Calculated properties

Task: estimate the r2SCAN+rVV10 result for GdSBr (space group P21/c).
Answer: me* 6.30 m0